Computed values

With r2SCAN+U, we obtain for monoclinic Mo2Al3Li5O10 [#12] a highest magnetic moment on any atom of 1.65 μ_B, a spontaneous magnetization of 0.00 T and a ferromagnetic stabilization energy relative to the lowest competing magnetic order of -457 meV per magnetic atom.
Calculations on rhombohedral CdPbSe2 [#166] with DFT (PBE) yield a second-order elastic constant C33 of 78.74 GPa, a second-order elastic constant C44 of 23.86 GPa, an isotropic Poisson ratio (VRH) of 0.324, a v_L (polycrystal) of 3.317 km/s, a transverse acoustic velocity v_T in polycrystalline form of 1.691 km/s and a Θ_D (elastic) of 189.1 K.
With revPBE+D3(BJ), we obtain for CaSn2Ge2 [P-3m1] a DOS within ~0.2 eV of E_F of 0.272 states/eV per atom.
Calculations on ZnTiN2 [Pmc21] with DFT (r2SCAN) yield a D_calc of 4.91 g/cm^3 and a cohesive energy E_c of 4.99 eV per atom.
With DFT (r2SCAN), we obtain for tetragonal NiThSi [#109] a D_calc of 9.09 g/cm^3, an energy above the convex hull of competing phases of -36 meV atom⁻¹, a cohesive energy E_c of 5.92 eV per atom and a total DOS at the Fermi energy of 0.77 per eV per atom.
With DFT (PBEsol), we obtain for trigonal ordered Sc0.5Al0.5N [#156] a second-order elastic constant C33 of 172.8 GPa, a second-order elastic constant C44 of 74.20 GPa, an isotropic Poisson ratio (VRH) of 0.330, a v_L (polycrystal) of 8.503 km/s, a transverse acoustic velocity v_T in polycrystalline form of 4.287 km/s and a Θ_D (elastic) of 621.3 K.
With r2SCAN+rVV10, we obtain for CrSBr [Pmmn] an energy of antiparallel relative to parallel spins with identical cell and atomic positions of 0.2 meV per magnetic atom, a change in ferromagnetic stabilization energy per 1% increase in volume of -0.01 meV per magnetic atom, a volume change on going from antiparallel to parallel spin order of -0.02 %, a local moment size ratio m_FM/m_AFM of 1.00, a magnitude of the change in the energy difference between parallel and antiparallel spin configurations on 1% volume expansion of 0.01 meV per magnetic atom and a magnitude of ΔV/V needed to equalise the energies of the two magnetic phases of 13.3 %.
Calculations on Na2ThTeO6 [P42] with DFT (r2SCAN) yield a formation energy per atom of -2.3 eV per atom.